Simulation summary

formula & space group & theory & result & experiment \\
\hline
U$_{2}$Mo$_{3}$Si$_{4}$ & P2$_{1}$/c, No. 14 & PBEsol & maximum atomic magnetic moment μ$_{max}$ 1.29 μB; spontaneous magnetization 0.24 T; magnitude of the spin polarization at the Fermi level 35 %; ferromagnetic stabilization energy relative to the lowest competing magnetic order 5 meV per magnetic atom & - \\
NaCl-type NaBr & - & GW (G₀W₀@PBE) & computed min. direct gap 6.621 eV & band gap = 7.5 eV (NaCl structure) \\